When Cu3MgV4O14 (P1) is calculated with r2SCAN+U, the wavenumber of the lowest optical phonon at the Γ point is 56 cm^-1. We ran r²SCAN on PdNiBa₂NH (Pmmm, No. 47) and found that its wavenumber of the lowest optical phonon at the Γ point is 64 cm^-1 and its frequency of the highest optical mode at q = 0 neglecting LO–TO splitting is 955 cm^-1. When In₃ZnAsSe₄ (R3m, No. 160) is calculated with r2SCAN+rVV10, the wavenumber of the lowest optical phonon at the Γ point is 39 cm^-1, the max. Gamma-point phonon frequency (incl. LO/TO splitting) is 244 cm^-1 and the largest principal static dielectric constant is 9.8. When In2GeTe6 (C2/c) is calculated with r2SCAN+rVV10, the wavenumber of the lowest optical phonon at the Γ point is 15 cm^-1, the max. Gamma-point phonon frequency (incl. LO/TO splitting) is 242 cm^-1 and the average frequency of the IR-active modes is 21 cm^-1.